{"compound": "monoclinic CaZnAsO4F", "space_group": "#15", "system": "electron transport", "method": "HSE06 + SOC", "thermopower at room temperature for a doping level of 1e+18 cm⁻³ [μV K⁻¹]": -382, "thermopower at room temperature for a doping level of 1e+19 cm⁻³ [μV K⁻¹]": -193, "thermopower at room temperature for a doping level of 1e+20 cm⁻³ [μV K⁻¹]": -58}
{"compound": "cubic Ta3HfCN3", "space_group": "#221", "method": "PET-OMAD-S (machine-learned potential)", "incompressibility [GPa]": 305}
{"compound": "tetragonal ZrCrSbO6", "space_group": "#102", "method": "r²SCAN + SOC", "m_orb(Cr) for M ∥ c [μB]": -0.027, "Cr orbital magnetic moment (spin quantization axis along a) [μB]": -0.029}
{"compound": "BaMgIrSi", "space_group": "P4/nmm", "method": "DFT (r2SCAN)", "DOS at EF [per eV per atom]": 0.36}
{"compound": "TiIrGe", "space_group": "P-6m2", "method": "DFT (r2SCAN)", "elastic shear modulus [GPa]": 82.2, "tensile modulus [GPa]": 218, "Poisson ratio (ν)": 0.32, "mass per unit volume [g/cm^3]": 11.5, "B [GPa]": 202, "universal anisotropy index A^U": 0.85}
{"compound": "triclinic Ra3Nb2O18P4", "space_group": "#2", "method": "DFT (r2SCAN)", "mean Bader atomic volume of radium [Å^3]": 29.3, "mean Bader atomic volume of niobium [Å^3]": 9.1, "mean Bader atomic volume of phosphorus [Å^3]": 2.8, "mean Bader atomic volume of oxygen [Å^3]": 16.7}
{"compound": "triclinic C11H12CoN2O4", "space_group": "#2", "method": "r²SCAN+rVV10", "single-crystal elastic constant C11 [GPa]": 47.8, "single-crystal elastic constant C12 [GPa]": 12.0, "single-crystal elastic constant C13 [GPa]": 7.9, "single-crystal elastic constant C22 [GPa]": 44.9, "single-crystal elastic constant C23 [GPa]": 13.1, "single-crystal elastic constant C33 [GPa]": 28.3}
{"compound": "YbRh2Ge2", "space_group": "I4/mmm", "system": "(101) surface, ending in half a plane of Yb over Rh", "method": "DFT (r2SCAN)", "work function φ [eV]": 3.54}
{"compound": "monoclinic GaPtBa2", "space_group": "#11", "method": "DFT (r2SCAN)", "single-crystal elastic constant C11 [GPa]": 46.6, "single-crystal elastic constant C12 [GPa]": 27.4, "single-crystal elastic constant C13 [GPa]": 22.1, "single-crystal elastic constant C22 [GPa]": 40.0, "single-crystal elastic constant C23 [GPa]": 27.7, "single-crystal elastic constant C33 [GPa]": 49.2}
{"compound": "paraelectric SbSI", "method": "r²SCANh", "enthalpy of formation [eV atom⁻¹]": -0.36, "expt.": "SbSI (phase not stated): formation enthalpy = -25.4 kcal/mol (vapour pressure measurement)"}
{"compound": "tetragonal CoSbO4", "space_group": "#109", "method": "hybrid DFT (HSE06)", "average altermagnetic spin splitting (HSE06) [eV]": 0.096}
{"compound": "monoclinic GaAuY4O", "space_group": "#11", "system": "neutral vacancy on the Y sublattice (V_Y) (next to 1 Au and 1 O), 28-site supercell", "method": "DFT (PBEsol)", "density of states within about 0.4 eV of the Fermi energy [states/eV per atom]": 0.626}
{"compound": "orthorhombic ZrY5", "space_group": "#38", "method": "DFT (r2SCAN)", "elastic shear modulus [GPa]": 27.3, "tensile modulus [GPa]": 68.4, "Poisson ratio (ν)": 0.25, "mass per unit volume [g/cm^3]": 4.72, "B [GPa]": 46.3, "universal anisotropy index A^U": 0.04}
{"compound": "monoclinic Al7Au4Sr3", "space_group": "#12", "method": "DFT (r2SCAN)", "ε2^inter(3 eV)": 9.8, "ε2^inter(5 eV)": 5.3}
{"compound": "Ba3YScS6", "space_group": "R-3c", "system": "(11-20) surface, ending in 2 Ba over 2 S", "method": "r²SCAN+rVV10", "mean tensile surface stress (τ11 + τ22)/2 [N/m]": 0.4}
{"compound": "In2Al2NP3", "space_group": "P3m1", "method": "GFN1-xTB (tight binding)", "remark": "doubtful: the cell is unstable against strain in DFT", "incompressibility [GPa]": 69}
{"compound": "ZrHfO4", "space_group": "#4", "system": "N at the O position (N_O), Wyck. 2a, frac. coords. 0.43 0.14 0.37, most defect-favoring growth limit", "method": "r²SCAN with HSE06 band edges", "remark": "further charges may be stable", "E_f(q = +3, EF = E_VBM) [eV]": -2.66, "E_f(q = 0, EF = E_VBM) [eV]": 2.04, "E_f(q = -1, EF = E_VBM) [eV]": 4.22}
{"compound": "trigonal Cr2KCs3Br9", "space_group": "#164", "method": "hybrid DFT (HSE06)", "calculated band gap Eg [eV]": 0.45}
{"compound": "orthorhombic TiGaAuS4", "space_group": "#74", "method": "r²SCAN+rVV10", "mass per unit volume [g/cm^3]": 5.32, "energy above the convex hull of competing phases [meV atom⁻¹]": 198, "cohesion energy [eV atom⁻¹]": 4.19, "density of states at the Fermi level [per eV per atom]": 0.42}
{"compound": "C5H8N4OS", "space_group": "P21/c", "method": "hybrid DFT (HSE06)", "calculated Eg^dir [eV]": 4.46, "calculated Eg (with SOC) [eV]": 4.46}
{"compound": "monoclinic Pu2TlNaCl8", "space_group": "#10", "method": "r²SCAN+rVV10", "atomic volume [A^3/atom]": 30.2}
{"compound": "hexagonal AuCu9Ca2 (0001) surface", "space_group": "#187", "method": "DFT (r2SCAN)", "surface energy γ [J/m²]": 1.27}
{"compound": "orthorhombic SrBa2Li4As4", "space_group": "#71", "method": "DFT (r2SCAN)", "Pugh's ratio B/G": 1.33, "longitudinal wave speed cL [km s⁻¹]": 4.32, "shear sound velocity [km s⁻¹]": 2.65, "Debye velocity [km s⁻¹]": 2.92, "characteristic Debye temperature Θ [K]": 305, "theoretical minimum κL [W/m·K]": 0.66}
{"compound": "Ag2In2GeO6", "space_group": "C2/m", "method": "DFT (r2SCAN)", "averaged Ag self-IFC [N/m]": 120, "averaged In self-IFC [N/m]": 278, "averaged Ge self-IFC [N/m]": 379, "averaged O self-IFC [N/m]": 211}
{"compound": "Ni2IrS4", "space_group": "Imma", "method": "DFT (r2SCAN)", "distance between the nearest nickel and sulfur atoms [angstrom]": 2.19, "distance between the nearest iridium and sulfur atoms [angstrom]": 2.35}
{"compound": "KCuMnBr5", "space_group": "C2/c", "method": "r²SCAN+U+rVV10", "ωp [eV]": 0.31, "rms electron group velocity at EF [×10⁵ m/s]": 1.38, "ρ0 × λ [×10⁻¹⁶ Ω m²]": 786, "smallest principal plasma frequency [eV]": 0.17, "Drude plasma energy (maximum over directions) [eV]": 0.44, "ρλ along the most favorable axis [×10⁻¹⁶ Ω m²]": 428}
{"compound": "tetragonal MnLiTe2", "space_group": "#122", "method": "DFT (r2SCAN)", "net magnetic moment μ [μB per atom]": 1.00}
{"compound": "cubic Y2O3", "space_group": "Ia-3", "system": "interstitial O next to interstitial O", "method": "hybrid DFT (HSE06)", "remark": "O_i–O_i(-4) is lower with its parts further apart", "metastable E(−3/−4) - E_VBM [eV]": 2.45, "metastable E_CBM - E(−3/−4) [eV]": 3.21}
{"compound": "orthorhombic SnZn2SiN4", "space_group": "#31", "system": "Cr at the Sn position (Cr_Sn)", "method": "r²SCAN, against HSE06's band edges", "donor depth below Ec [eV]": 1.36, "min(ET − EV, EC − ET) for the deepest defect level [eV]": 1.20}
{"compound": "rhombohedral InBiTe2", "space_group": "#160", "system": "electron transport", "method": "HSE06 + SOC", "thermopower at room temperature for a doping level of 1e+18 cm⁻³ [μV K⁻¹]": 11, "thermopower at room temperature for a doping level of 1e+19 cm⁻³ [μV K⁻¹]": -8, "thermopower at room temperature for a doping level of 1e+20 cm⁻³ [μV K⁻¹]": -80, "thermopower at room temperature for a doping level of 1e+21 cm⁻³ [μV K⁻¹]": -41}
{"compound": "Li2Pb2Se3", "space_group": "C2/m", "method": "DFT (PBEsol)", "lowest optical phonon frequency at Γ (imaginary shown as negative) [1/cm]": 47.95}
{"compound": "Sc6Si2SeS3", "space_group": "C2/m", "method": "DFT (r2SCAN)", "ε2^inter(3 eV)": 8.2, "ε2^inter(5 eV)": 6.5}